Calculations on Ruddlesden-Popper SnSr₂O₄ in #139 with CHGNet 0.3.0 (machine-learned potential) yield a unit cell volume of 215.0 Å³ and a number of formula units Z of 2.
With PBE, we obtain for VCrLiF₆ in #163 a unit cell volume (18 atoms) of 200.7 Å³.
With r2SCAN, we obtain for Nb₂CsO₄ in #25 a volume of the unit cell (Z = 2) of 226.0 Å³ and a volume per atom of 16.14 Å³.
With HSE06, we obtain for Lu4Pd3PtP4 in Fmm2 a unit cell volume of 869.9 Å³ and a number of atoms in the cell of 48.
Calculations on AlIr₂ZrCa in #119 with LDA yield a volume of the unit cell of 193.6 Å³ and a number of formula units Z of 2.
With r2SCAN, we obtain for PbSn₂Co₃Th₃ in #38 a cell volume V of 384.5 Å³ and a number of atoms in the cell of 18.
Calculations on Ga₂Fe₃Mn₃C₂ in #115 with PBE yield a unit cell volume of 109.2 Å³ and a number of atoms in the cell of 10.
Calculations on La₄C₂S in #166 with r²SCAN+rVV10 yield a unit-cell volume (hexagonal axes) of 540.8 Å³ and a number of atoms in the cell of 21.
Calculations on AlY₂BN₄ in #187 with SevenNet-0 (machine-learned potential) yield a volume of the conventional unit cell of 111.9 Å³ and a number of atoms in the cell of 8.
Calculations on NaNO in #12 with vdW-DF-cx yield a cell volume V (Z = 4) of 143.6 Å³.
With r2SCAN, we obtain for LaPd4Sn12 in Im-3 a volume of the conventional unit cell of 843.2 Å³, a number of formula units Z of 2 and a volume per atom of 24.80 Å³.
Calculations on CdTe with PET-MAD-S 1.6 (machine-learned potential) yield a unit cell volume of 281.6 Å³ and a number of atoms in the cell of 8.
Calculations on YbH₄N₂ in #141 with MACE-MPA-0 (machine-learned potential) yield a cell volume (Z = 4) of 274.5 Å³.
Calculations on Lu₄B₂O₉ in #14 with HSE06 yield a volume of the conventional unit cell (60 atoms) of 683.4 Å³.
With r²SCAN+D4, we obtain for P3BrCl14 in I4/m a cell volume of 924.8 Å³ and a number of formula units Z of 2.
With optB86b-vdW, we obtain for ZnCd₂Te₃ in #44 a cell volume V (12 atoms) of 394.5 Å³.